Computed values

When AuGaO2 (R-3m) is calculated with PBEsol, the unit cell volume (hexagonal axes, Z = 3) is 143.5 Å³ and the volume per atom is 11.96 Å³.
When CsK2MnSe4 (I-42m) is calculated with r2SCAN, the unit cell volume is 590.1 Å³ and the number of atoms in the cell is 16.
When BaCuVSe4 (I-4) is calculated with r²SCAN+rVV10, the unit cell volume (14 atoms) is 349.0 Å³ and the volume per atom is 24.93 Å³.
When B2Al4N5P (P3m1) is calculated with r2SCAN, the unit cell volume (Z = 1) is 125.4 Å³.
We ran SevenNet-0+D3(BJ) (machine-learned potential) on orthorhombic tridymite (silicon dioxide) (C222_1) and found that its unit cell volume (24 atoms) is 350.8 Å³.
We ran PET-MAD-S 1.6 (machine-learned potential) on HgZnPt2F12 (P-1) and found that its unit cell volume is 209.6 Å³ and its number of atoms in the cell is 16.
When RbCr3O8 (C2/m) is calculated with r²SCAN+rVV10, the unit cell volume is 359.5 Å³, the number of atoms in the cell is 24 and the volume per atom is 14.98 Å³.
We ran PBEsol on gamma-VH2 (Fm-3m) and found that its unit cell volume (12 atoms) is 72.20 Å³ and its volume per atom is 6.017 Å³.
We ran HSE06 on HfTi2V6Mn3 (Immm) and found that its unit cell volume is 323.7 Å³ and its number of atoms in the cell is 24.
When B4P2AsSb (Amm2) is calculated with PET-OMAD-S+D3(BJ) (machine-learned potential), the unit cell volume (16 atoms) is 210.7 Å³.
We ran HSE06 on Ga3AlO6 (R3) and found that its unit cell volume (hexagonal axes) is 279.9 Å³ and its number of formula units Z is 3.
When AlSiSe (R-3m) is calculated with r²SCAN+rVV10, the unit cell volume (hexagonal axes, 18 atoms) is 421.0 Å³.